Computed values

With BLYP, we obtain for spinel CdFe2O4 (Fd-3m) a formation energy per atom of -1.24 eV per atom. In experiments on it, the formation enthalpy is -1069.8 kJ/mol, or -1.584 eV/atom.
With r²SCAN, we obtain for Mo2W4VNb (P-4m2) a formation energy per atom of -0.08 eV per atom.
With vdW-DF-cx, we obtain for chalcopyrite AgGaS2 (I-42d) a formation energy per atom of -0.51 eV per atom. Experiment gives it a formation enthalpy of -302.8 kJ/mol (298 K, EMF).
With r²SCAN, we obtain for YbY15Pt16P16 (Fmm2) a formation energy per atom of -1.51 eV per atom.
Calculations on MgCd3S3Se (P3m1) with PBEsol yield a formation energy per atom of -0.81 eV per atom.
With r²SCAN, we obtain for AlNiHo (P-62m) a formation energy per atom of -0.63 eV per atom.
With PBEsol, we obtain for Cd2Hg2MgS5 (Imm2) a formation energy per atom of -0.62 eV per atom.
Calculations on tetragonal thallium indium telluride with vdW-DF3-opt2 yield a formation energy per atom of -0.34 eV per atom.
With r²SCAN, we obtain for Ir2TaMg (I4/mmm) a formation energy per atom of -0.68 eV per atom.
With r²SCAN+rVV10, we obtain for BiSrNaBr6 (P-31c) a formation energy per atom of -1.54 eV per atom.
Calculations on SrKAsO4 (P212121) with r²SCAN yield a formation energy per atom of -2.31 eV per atom.
With r²SCAN+D3(BJ)-ATM, we obtain for fergusonite YNbO4 (C2/c) (remark: doubtful: it includes the strain energy of another functional's geometry) a formation energy per atom of -3.49 eV per atom.
Calculations on V2Se3 (P-31c) with PET-OMat-S (machine-learned potential) yield a formation energy per atom of -0.68 eV per atom.
Calculations on W3TaKO12 (R-3) with HSE06 yield a formation energy per atom of -2.32 eV per atom.
Calculations on Au3Rb2 (Immm) with r²SCAN+rVV10 yield a formation energy per atom of -0.30 eV per atom.
Calculations on Zn3CdO4 (Cm) with r²SCAN+rVV10 yield a formation energy per atom of -1.54 eV per atom.
Calculations on Sn2Zn2Cu4Se3STe4 (Cm) with PBEsol yield a formation energy per atom of -0.26 eV per atom.
With PBEsol, we obtain for Cd4S2SeTe (R3m) a formation energy per atom of -0.53 eV per atom.
Calculations on Na2Be4B4O11 (P1) with B3LYP yield a formation energy per atom of -2.79 eV per atom.
Calculations on VTiB4 (P6/mmm) with r²SCAN yield a formation energy per atom of -0.94 eV per atom.
Calculations on PtSnS2Se2 (C2) with LDA (remark: doubtful: it includes the strain energy of another functional's geometry) yield a formation energy per atom of -0.18 eV per atom.
With BEEF-vdW, with its ensemble's spread, we obtain for rock-salt CsF (Fm-3m) a formation energy per atom of -2.79 eV per atom. Experiment gives it a formation enthalpy of -530.8 kJ/mol (B1, 298 K).
With MACE-MPA-0 (machine-learned potential), we obtain for AgAl6 (C2/m) a formation energy per atom of 0.00 eV per atom.
With HSE06, we obtain for Ti6TeS (C2/m) (2 + 2 superlattice) a formation energy per atom of -0.63 eV per atom.